{"formula": "Ti₂FePtSb₂", "sg": "I4̄2d, no. 122", "case": "nitrogen-for-antimony substitution (NSb), in the growth that favours it most", "xc": "r2SCAN with HSE06 band edges", "formation energy with Fermi level at valence band top (charge +2) [eV]": 4.96, "formation energy with Fermi level at valence band top (charge +1) [eV]": 5.35, "formation energy with Fermi level at valence band top (charge -1) [eV]": 6.97, "formation energy with Fermi level at valence band top (charge -3) [eV]": 8.23, "formation energy with Fermi level at valence band top (charge -4) [eV]": 9.21}
{"formula": "ternary skutterudite Ge₃Ir₂S₃", "case": "arsenic-for-sulfur substitution (AsS), site 18f at 0.05 0.6 0.1, in the growth that favours it most", "xc": "r2SCAN with HSE06 band edges", "formation energy with Fermi level at valence band top (charge 0) [eV]": 0.51, "formation energy with Fermi level at valence band top (charge -1) [eV]": 0.52}
{"formula": "scheelite-type ScVO₄", "case": "fluorine-for-oxygen substitution (F_O), in the growth that favours it most", "xc": "r2SCAN with HSE06 band edges", "remark": "further charges may be stable", "formation energy with Fermi level at valence band top (charge +1) [eV]": -2.00, "formation energy with Fermi level at valence band top (charge 0) [eV]": 0.60}
{"formula": "Sr₂MgH₆", "sg": "P3̄m1, no. 164", "case": "native hydrogen interstitial (Hᵢ), in equilibrium with the phases into which the crystal would decompose", "xc": "r2SCAN with HSE06 band edges", "formation energy with Fermi level at valence band top (charge +1) [eV]": -0.52, "formation energy with Fermi level at valence band top (charge -1) [eV]": 4.40}
{"formula": "Zr₃O₃N₂", "sg": "Cm, no. 8", "case": "aluminum-for-zirconium substitution (AlZr), site 2a at 0.72 0 0.87, in the growth that favours it most", "xc": "r2SCAN with HSE06 band edges", "remark": "further charges may be stable", "formation energy with Fermi level at valence band top (charge 0) [eV]": 3.55, "formation energy with Fermi level at valence band top (charge -1) [eV]": 4.00}
{"formula": "BeP2", "sg": "C2/c", "case": "As on P's site, site 4e at 0 0.56 0.25, in the growth that favours it most", "xc": "r2SCAN with HSE06 band edges", "formation energy with Fermi level at valence band top (charge 0) [eV]": 0.07}
{"formula": "cubic ZnIn₂S₄", "sg": "Fd3̄m, no. 227", "case": "lithium-for-zinc substitution (LiZn), in the growth that favours it most", "xc": "r2SCAN with HSE06 band edges", "formation energy with Fermi level at valence band top (charge +3) [eV]": -0.54, "formation energy with Fermi level at valence band top (charge +2) [eV]": 0.46, "formation energy with Fermi level at valence band top (charge +1) [eV]": 1.31, "formation energy with Fermi level at valence band top (charge -1) [eV]": 1.52}
{"formula": "Ba₃P₂Se₈", "sg": "P2₁/c, no. 14", "case": "selenium vacancy defect (VSe), site 4e at 0.07 0.72 0.9, in the growth that favours it most", "xc": "r2SCAN+rVV10 with HSE06 band edges", "formation energy with Fermi level at valence band top (charge +2) [eV]": 0.24}
{"formula": "beta-SbO₂", "sg": "C2/c, no. 15", "case": "sulfur-for-oxygen substitution (SO), site 8f at 0.19 0.45 0.68, in the growth that favours it most", "xc": "r2SCAN with HSE06 band edges", "formation energy with Fermi level at valence band top (charge -2) [eV]": 8.50}
{"formula": "LiInMo₃O₈", "sg": "P3m1, no. 156", "case": "interstitial hydrogen atom (Hᵢ), in the growth that favours it most", "xc": "r2SCAN with HSE06 band edges", "formation energy with Fermi level at valence band top (charge +1) [eV]": -0.18, "formation energy with Fermi level at valence band top (charge 0) [eV]": 1.02, "formation energy with Fermi level at valence band top (charge -1) [eV]": 3.38}
{"formula": "V2O5", "sg": "Cc", "case": "interstitial O, in the growth that favours it most", "xc": "r2SCAN with HSE06 band edges", "remark": "further charges may be stable", "formation energy with Fermi level at valence band top (charge +1) [eV]": 0.80, "formation energy with Fermi level at valence band top (charge 0) [eV]": 2.42, "formation energy with Fermi level at valence band top (charge -1) [eV]": 5.01, "formation energy with Fermi level at valence band top (charge -2) [eV]": 6.73}
{"formula": "double perovskite Ba₂ScSbO₆", "case": "antimony vacancy defect (VSb), in the growth that favours it most", "xc": "r2SCAN with HSE06 band edges", "remark": "further charges may be stable", "formation energy with Fermi level at valence band top (charge +2) [eV]": 3.60, "formation energy with Fermi level at valence band top (charge +1) [eV]": 5.20, "formation energy with Fermi level at valence band top (charge 0) [eV]": 6.43, "formation energy with Fermi level at valence band top (charge -1) [eV]": 8.02, "formation energy with Fermi level at valence band top (charge -2) [eV]": 10.25, "formation energy with Fermi level at valence band top (charge -5) [eV]": 16.41}
{"formula": "Mg₃ZnS₄", "sg": "P4̄3m, no. 215", "case": "native magnesium interstitial (Mgᵢ), in the growth that favours it most", "xc": "r2SCAN with HSE06 band edges", "remark": "further charges may be stable", "formation energy with Fermi level at valence band top (charge +2) [eV]": -2.64, "formation energy with Fermi level at valence band top (charge +1) [eV]": 0.65, "formation energy with Fermi level at valence band top (charge 0) [eV]": 3.94}
{"formula": "CaCu₂S₂", "sg": "P3̄m1, no. 164", "case": "magnesium-for-copper substitution (MgCu), in the growth that favours it most", "xc": "r2SCAN with HSE06 band edges", "formation energy with Fermi level at valence band top (charge +1) [eV]": 0.35, "formation energy with Fermi level at valence band top (charge 0) [eV]": 2.75}
{"formula": "CdGa₄As₄S", "sg": "R3m, no. 160", "case": "cerium-for-cadmium substitution (CeCd), in the growth that favours it most", "xc": "r2SCAN with HSE06 band edges", "remark": "further charges may be stable", "formation energy with Fermi level at valence band top (charge +2) [eV]": 1.94, "formation energy with Fermi level at valence band top (charge +1) [eV]": 1.37}
{"formula": "CdGa4P4S", "sg": "R3m", "case": "Co on Ga's site, site 3a at 0 0 0.2, in the growth that favours it most", "xc": "r2SCAN with HSE06 band edges", "remark": "further charges may be stable", "formation energy with Fermi level at valence band top (charge +1) [eV]": 1.64, "formation energy with Fermi level at valence band top (charge 0) [eV]": 1.90, "formation energy with Fermi level at valence band top (charge -1) [eV]": 2.15, "formation energy with Fermi level at valence band top (charge -2) [eV]": 4.02, "formation energy with Fermi level at valence band top (charge -3) [eV]": 6.76, "formation energy with Fermi level at valence band top (charge -4) [eV]": 9.67}